Simulation summary

r2SCAN gives Li2MgIr (Fm-3m) a volume of the conventional unit cell of 220.6 Å³ and a number of atoms in the cell of 16. MACE-MPA-0 (machine-learned potential) gives cubic Cd1 Pt4 Sc1 (F4̄3m) a cell volume (24 atoms) of 424.2 Å³ and a volume per atom of 17.68 Å³. HSE06 gives PbMg2F6 (Fm-3m) a volume of the unit cell of 486.0 Å³ and a number of formula units Z of 4. PET-OMat-S (machine-learned potential) gives MgZn3STe3 (R3m) a unit cell volume (hexagonal axes) of 679.2 Å³ and a number of formula units Z of 3. r2SCAN gives monoclinic Cr3 La1 Sn1 (P2₁/m) a unit cell volume of 421.6 Å³ and a number of atoms in the cell of 20. r2SCAN+D3(BJ) predicts that hexagonal Al3 La3 Rh1 Sn2 (P6̄2m) has a cell volume of 219.2 Å³ and a number of atoms in the cell of 9. r2SCAN predicts that AgUF6 (P42/mcm) has a unit-cell volume of 240.0 Å³, a number of formula units Z of 2 and a volume per atom of 15.00 Å³. r2SCAN+rVV10 gives monoclinic Ni4 Y3 Zn2 (C2/m) a unit cell volume (18 atoms) of 303.1 Å³ and a volume per atom of 16.84 Å³. PBEsol predicts that monoclinic B2 Co1 Fe1 (P2₁/m) has a unit cell volume (Z = 2) of 61.01 Å³ and a volume per atom of 7.626 Å³. PBEsol gives NaCl-type YTe a unit-cell volume (8 atoms) of 224.7 Å³ and a volume per atom of 28.09 Å³. PET-MAD-S 1.6 (machine-learned potential) predicts that orthorhombic Pb2 S1 Se1 (Fmmm) has a unit cell volume of 1801 Å³ and a number of formula units Z of 16. r2SCAN gives monoclinic Ru1 Th3 (C2/m) a unit cell volume (Z = 4) of 448.5 Å³. r2SCAN+rVV10 predicts that BaTeS3 (Pnma) has a unit cell volume (Z = 4) of 564.4 Å³ and a volume per atom of 28.22 Å³. r2SCAN gives In2BAlSb2P2 (P1) a cell volume (8 atoms) of 191.6 Å³. HSE06 predicts that orthorhombic Mn1 O8 Sn2 Ta1 (Immm) has a unit cell volume of 559.2 Å³ and a number of formula units Z of 4. r2SCAN predicts that triclinic Ba1 N4 (P1̄) has a unit-cell volume (10 atoms) of 165.4 Å³. r2SCAN predicts that Li2BeIrO4 (P4/nmm) has a unit-cell volume of 173.8 Å³ and a number of formula units Z of 2. r2SCAN+rVV10 predicts that C16H16CdO10S (C2) has a volume of the unit cell of 840.4 Å³ and a number of atoms in the cell of 88. MACE-MPA-0 (machine-learned potential) predicts that trigonal F6 Hf1 Li2 (P312) has a unit cell volume (9 atoms) of 109.6 Å³. rev-vdW-DF2 gives tetragonal As1 Li2 Mg2 P1 (P4̄m2) a cell volume V of 113.2 Å³ and a number of formula units Z of 1. HSE06 predicts that Ba3V2O8 (R-3m) has a unit cell volume (hexagonal axes, Z = 3) of 620.5 Å³ and a volume per atom of 15.91 Å³. r2SCAN+U gives cubic Au1 F6 Fe1 K2 (Fm3̄m) a volume of the conventional unit cell of 652.0 Å³, a number of atoms in the cell of 40 and a volume per atom of 16.30 Å³. PBE gives monoclinic Hf1 O4 Si1 (P2₁) a unit cell volume of 277.5 Å³, a number of atoms in the cell of 12 and a volume per atom of 23.13 Å³. r2SCAN gives HfZr2C3 (I4/mmm) a conventional cell volume of 154.6 Å³ and a number of formula units Z of 2. optB86b-vdW gives filled skutterudite CeFe₄P₁₂ a volume of the conventional unit cell of 468.9 Å³ and a number of atoms in the cell of 34. r2SCAN gives La2FeAlO6 (C2/m) a unit-cell volume of 230.5 Å³, a number of atoms in the cell of 20 and a volume per atom of 11.52 Å³. PBEsol predicts that Sb4TeSe (P-3m1) has a volume of the conventional unit cell (12 atoms) of 344.9 Å³. r2SCAN+rVV10 predicts that orthorhombic Cs2 Hf1 Se3 (Cmcm) has a unit-cell volume (24 atoms) of 873.8 Å³ and a volume per atom of 36.41 Å³. rVV10 gives trigonal S3 Si1 Tl1 (P3̄1m) a unit cell volume of 235.0 Å³, a number of atoms in the cell of 10 and a volume per atom of 23.50 Å³. HSE06 predicts that monoclinic Br4 Cl2 Cs5 Rb1 (C2/m) has a cell volume V (24 atoms) of 1117 Å³. r2SCAN predicts that orthorhombic Ga2 In1 Sb3 (Imm2) has a unit cell volume (Z = 2) of 370.6 Å³. r2SCAN+rVV10 predicts that monoclinic Bi1 Ge1 Sc4 Te2 (P2/m) has a volume of the conventional unit cell of 196.8 Å³ and a number of atoms in the cell of 8.